Calculated properties

| Compound | Symmetry | Case | Functional | Remark | Result |
|---|---|---|---|---|---|
| A-La₂O₃ | - | (Si(La)–Hf(La)) defect complex | HSE06 | the host may rearrange around Hf_La–Si_La(+4) | E(4+/2+) - E_VBM 0.45 eV; E_CBM - E(4+/2+) 4.86 eV |
| ilmenite-type MgGeO₃ | No. 148 | Oᵢ center | HSE06 | - | E(2+/1+) - E_VBM 0.77 eV; E_CBM - E(2+/1+) 5.16 eV; E(1+/0) - E_VBM 1.52 eV; E_CBM - E(1+/0) 4.42 eV; E(0/2-) - E_VBM 4.34 eV; E_CBM - E(0/2-) 1.59 eV |
| ZnGa2S4 | P-42m | interstitial Ga | HSE06 | - | E(3+/1+) - E_VBM 2.03 eV; E_CBM - E(3+/1+) 1.15 eV; E(1+/0) - E_VBM 2.88 eV; E_CBM - E(1+/0) 0.29 eV; E(0/1-) - E_VBM 3.07 eV; E_CBM - E(0/1-) 0.11 eV |
| CuBaSeF | No. 129 | Br(Se) center | DD-RSH-CAM | - | E(1+/1-) - E_VBM 2.81 eV; E_CBM - E(1+/1-) 0.61 eV |